* Al(111) grown on Na2S(111): r²SCAN+rVV10 minimum interfacial distance 2.46 Å, interface dipole barrier 2.23 eV